| compound | space group | theory | result |
|---|---|---|---|
| CuAu3Zn8 | Fmmm | r2SCAN meta-GGA | energy above hull (E_hull) 51 meV/atom; E_coh per atom 2.29 eV atom⁻¹; electronic density of states at the Fermi level N(EF) 0.31 per eV per atom; γ_bare 8.9 mJ/(mol K²); ρ_calc 10.16 g/cm³; E_form (SOC) -0.138 eV atom⁻¹ |
| Zr2TaFe8Al | #160 | r2SCAN meta-GGA | energy above hull (E_hull) 32 meV/atom; E_coh per atom 5.19 eV atom⁻¹; electronic density of states at the Fermi level N(EF) 0.54 per eV per atom; γ_bare 15.4 mJ/(mol K²); ρ_calc 8.32 g/cm³; E_form (SOC) -0.170 eV atom⁻¹ |
| Sr2Ca3Ge4 | P21/c | r2SCAN meta-GGA | energy above hull (E_hull) 20 meV/atom; E_coh per atom 3.54 eV atom⁻¹; electronic density of states at the Fermi level N(EF) 0.82 per eV per atom; γ_bare 17.37 mJ/(mol K²); ρ_calc 3.89 g/cm³ |
| Ba2ScZrO6 | #225 | r2SCAN meta-GGA | energy above hull (E_hull) 50 meV/atom; E_coh per atom 6.41 eV atom⁻¹; electronic density of states at the Fermi level N(EF) 0.42 per eV per atom; γ_bare 9.9 mJ/(mol K²); ρ_calc 5.70 g/cm³ |
| CaAg4In | #216 | r2SCAN meta-GGA | energy above hull (E_hull) 2 meV/atom; E_coh per atom 2.89 eV atom⁻¹; electronic density of states at the Fermi level N(EF) 0.40 per eV per atom; γ_bare 5.70 mJ/(mol K²); ρ_calc 7.95 g/cm³ |
| La3PtBi | #63 | r2SCAN+rVV10 | energy above hull (E_hull) 59 meV/atom; E_coh per atom 5.28 eV atom⁻¹; electronic density of states at the Fermi level N(EF) 0.89 per eV per atom; γ_bare 10.45 mJ/(mol K²); ρ_calc 8.66 g/cm³; E_form (SOC) -0.987 eV atom⁻¹ |
| SrLaI2Br2 | #15 | r2SCAN+rVV10 | energy above hull (E_hull) 5 meV/atom; E_coh per atom 4.04 eV atom⁻¹; electronic density of states at the Fermi level N(EF) 0.10 per eV per atom; γ_bare 1.32 mJ/(mol K²); ρ_calc 5.07 g/cm³; E_form (SOC) -2.025 eV atom⁻¹ |
| Zr2Pd4In3 | #164 | r2SCAN meta-GGA | energy above hull (E_hull) 85 meV/atom; E_coh per atom 4.50 eV atom⁻¹; electronic density of states at the Fermi level N(EF) 0.47 per eV per atom; γ_bare 9.90 mJ/(mol K²); ρ_calc 9.54 g/cm³ |
| La3Mg2Au2Si4 | #71 | r2SCAN meta-GGA | energy above hull (E_hull) 25 meV/atom; E_coh per atom 4.47 eV atom⁻¹; electronic density of states at the Fermi level N(EF) 0.40 per eV per atom; γ_bare 10.3 mJ/(mol K²); ρ_calc 6.49 g/cm³; E_form (SOC) -0.788 eV atom⁻¹ |
| SrSb | #194 | r2SCAN+rVV10 | energy above hull (E_hull) 18 meV/atom; E_coh per atom 3.51 eV atom⁻¹; electronic density of states at the Fermi level N(EF) 0.25 per eV per atom; γ_bare 1.18 mJ/(mol K²); ρ_calc 4.73 g/cm³; E_form (SOC) -1.145 eV atom⁻¹ |
| HfPtCu4 | #216 | r2SCAN meta-GGA | energy above hull (E_hull) 0.0 meV/atom; E_coh per atom 5.03 eV atom⁻¹; electronic density of states at the Fermi level N(EF) 0.31 per eV per atom; γ_bare 4.38 mJ/(mol K²); ρ_calc 13.12 g/cm³; E_form (SOC) -0.423 eV atom⁻¹ |
| Ba3In | #194 | r2SCAN meta-GGA | energy above hull (E_hull) 58 meV/atom; E_coh per atom 2.43 eV atom⁻¹; electronic density of states at the Fermi level N(EF) 0.43 per eV per atom; γ_bare 4.08 mJ/(mol K²); ρ_calc 4.87 g/cm³ |
| La3NiAl | #136 | r2SCAN meta-GGA | energy above hull (E_hull) 63 meV/atom; E_coh per atom 4.27 eV atom⁻¹; electronic density of states at the Fermi level N(EF) 0.82 per eV per atom; γ_bare 9.60 mJ/(mol K²); ρ_calc 6.13 g/cm³ |
| Hf2MoIr | #123 | r2SCAN meta-GGA | energy above hull (E_hull) 65 meV/atom; E_coh per atom 6.96 eV atom⁻¹; electronic density of states at the Fermi level N(EF) 0.75 per eV per atom; γ_bare 7.04 mJ/(mol K²); ρ_calc 15.15 g/cm³; E_form (SOC) -0.593 eV atom⁻¹ |
| SrCuAl3 | #107 | r2SCAN meta-GGA | energy above hull (E_hull) 22 meV/atom; E_coh per atom 3.59 eV atom⁻¹; electronic density of states at the Fermi level N(EF) 0.34 per eV per atom; γ_bare 4.05 mJ/(mol K²); ρ_calc 3.81 g/cm³ |
| SrCuIn3 | #107 | r2SCAN meta-GGA | energy above hull (E_hull) 12 meV/atom; E_coh per atom 2.97 eV atom⁻¹; electronic density of states at the Fermi level N(EF) 0.36 per eV per atom; γ_bare 4.30 mJ/(mol K²); ρ_calc 6.61 g/cm³ |